DFT results

Within r2SCAN+rVV10, P [I-43d] is found to have a formation enthalpy of 0.5 eV/atom. Experimentally, P (red) has a formation enthalpy of -17.6 kJ/mol (298.15 K). Within r²SCAN, Al1 O3 Rh1 [R-3] is found to have a crystallographic density Dx of 6.14 g/cc, a decomposition energy (negative if stable) of 85 meV/atom and an E_coh of 5.53 eV/atom. FeCrVO7 [P-1] was studied in r2SCAN+U, where its cell volume per atom equals 14 Å^3/atom. FeRuOs4 [P-6m2] was studied in r²SCAN, where its crystallographic density Dx equals 18.63 g/cc, its decomposition energy (negative if stable) equals 63 meV/atom, its E_coh equals 7.18 eV/atom and its DOS at the Fermi level equals 0.59 per eV per atom.